Simulation summary

compound  symmetry  case  functional  remark  result
CoCuP$_2$O$_7$  P1, #1  -  GW (G0W0@r2SCAN)  -  theoretical smallest direct band-gap energy E$_g$,dir 2.32 eV; theoretical energy gap including spin-orbit interaction 2.28 eV; Z(VBM) 0.64; quasiparticle renormalization factor Z at the CBM 0.63
ZnLaPO  P4/nmm, #129  -  DFT-r2SCAN  -  energy above the convex hull 0.0 meV per atom; cohesive energy 5.00 eV/atom; theoretical density 5.75 g/cm³
CaSrBa$_2$Te$_4$  Cmmm, #65  -  DFT-HSE06  -  theoretical density 4.779 g/cm³; nearest-neighbor distance averaged over all atoms 3.381 Å; unit-cell parameter a 9.645 Å; unit cell dimension b 13.63 Å; lattice parameter c 4.824 Å; mean Ba–neighbor distance (6 nearest neighbors) 3.410 Å
Sc$_6$C$_2$O$_2$N  C2/m, #12  -  DFT-r2SCAN  -  real part of the dielectric function at 633 nm 5.7; imaginary part of the dielectric function at 633 nm 6.6
Ni$_5$As  Cmmm, #65  -  MACE-MPA-0 (machine-learned potential)  -  volume 11 Å3/atom
Cd4TeSe2S  I-42m  F on Te's site, in the growth that favours it most  r2SCAN+rVV10 with HSE06 band edges  further charges may be stable  defect formation energy E^f for a mid-gap Fermi level 0.83 eV
Bi$_2$PoSe$_2$  R$\bar{3}$m, #166  -  HSE06 with spin-orbit coupling  -  SOC-included electronic gap at the HSE06 level 0.02 eV; topological bandgap E$_g$,topo (HSE06) 0.00 eV
PdNi$_2$Ti$_2$  P4/mbm, #127  -  DFT-r2SCAN  -  average Ti Bader charge 1.44 e; average Ni Bader charge -1.02 e; average Pd Bader charge -0.83 e
Sc$_5$SiSe$_4$  I4/m, #87  -  DFT-PBEsol  -  surface energy for the energetically favored orientation and termination 0.63 J m-2; work function of the most stable termination of the lowest-energy surface 3.31 eV
CuBSeS  Cc, #9  at a temperature of 600 K  DFT-r2SCAN  -  frequency at 50% cumulative lattice thermal conductivity for 100 nm grains 61 cm⁻¹; frequency at 90% cumulative lattice thermal conductivity for 100 nm grains 214 cm⁻¹
AlNi$_2$Si$_3$  C222$_1$, #20  -  DFT-r2SCAN  -  formation energy from the elements -0.4 eV/atom
BaGeTeO$_6$  P$\bar{6}$c2, #188  -  DFT-HSE06  -  theoretical smallest direct band-gap energy E$_g$,dir 5.26 eV; theoretical energy gap including spin-orbit interaction 4.95 eV; theoretical lowest direct bandgap including spin-orbit interaction 5.25 eV
InScSe$_2$  R3m, #160  hole trapped by its own lattice distortion  r2SCAN+rVV10  no self-trapped carrier was found  trapping energy E$_{trap}$ 0.00 eV
Mg2ZnTe3  Cc  Zn on Te's site, site 4a at 0.38 0.08 0.14  DFT-HSE06  -  transition level ε(2-/-) measured from the VBM 2.64 eV; transition level ε(2-/-) measured down from the CBM 0.29 eV
GaLu$_5$S$_9$  P$\bar{1}$, #2  N substituting for S, 2i, frac. coords. 0.48 0.33 0.04, growth conditions minimizing the defect's E$_{form}$  r2SCAN with HSE06 band edges  -  defect formation energy E^f for a mid-gap Fermi level 2.12 eV
wurtzite zinc oxide  P6$_3$mc, #186  K substituting for Zn  r2SCAN, against HSE06's band edges  -  acceptor CTL w.r.t. VBM 0.57 eV; deepest defect transition level, from the nearer of the VBM and CBM 0.57 eV